DFT results

Calculations on VW$_5$Ir$_6$ in Immm with r²SCAN yield a closest W–Ir contact distance of 2.72 Å and a closest V–Ir contact distance of 2.74 Å.
Calculations on FePt$_3$Zn$_2$ in P4/mmm with r²SCAN yield a closest Fe–Pt contact distance of 2.64 Å and a closest Pt–Zn contact distance of 2.65 Å.
With r²SCAN, we obtain for La$_2$Zn$_3$Al in Imm2 a closest Zn–Al contact distance of 2.52 Å, a NN Zn–Zn separation of 2.52 Å and a closest La–Zn contact distance of 3.32 Å.
With r2SCAN+rVV10, we obtain for La$_4$BiSbN in Cmcm a closest La–N contact distance of 2.36 Å, a closest La–Sb contact distance of 3.28 Å and a closest La–Bi contact distance of 3.42 Å.
Calculations on Ca$_2$ZnGa in Amm2 with r²SCAN yield a closest Zn–Ga contact distance of 2.66 Å, a closest Ca–Zn contact distance of 3.08 Å and a closest Ca–Ga contact distance of 3.13 Å.
With r²SCAN, we obtain for TiTa$_2$B$_4$ in Immm a NN B–B separation of 1.74 Å, a closest Ta–B contact distance of 2.36 Å and a closest Ti–B contact distance of 2.41 Å.
Calculations on Ba$_2$FeTe$_3$ in Pnma with r2SCAN+rVV10 yield a closest Fe–Te contact distance of 2.64 Å and a closest Ba–Te contact distance of 3.43 Å.
Calculations on Cr$_3$SiB$_4$ in Pmmm with r²SCAN yield a NN B–B separation of 1.72 Å, a closest Si–B contact distance of 2.10 Å and a closest Cr–B contact distance of 2.16 Å.
Calculations on NaGe in P2$_1$/c with r²SCAN yield a NN Ge–Ge separation of 2.53 Å and a closest Na–Ge contact distance of 2.93 Å.
Calculations on Rh$_2$NiGe in Fm-3m with r²SCAN yield a closest Rh–Ge contact distance of 2.57 Å and a closest Rh–Ni contact distance of 2.57 Å.
With r²SCAN, we obtain for Na3La2US6 in C2/m, no. 12 a closest U–S contact distance of 2.83 Å, a closest La–S contact distance of 2.89 Å and a closest Na–S contact distance of 2.95 Å.
Calculations on VFe$_2$Ni in P4/mmm with r²SCAN yield a closest Fe–Ni contact distance of 2.54 Å and a closest V–Fe contact distance of 2.54 Å.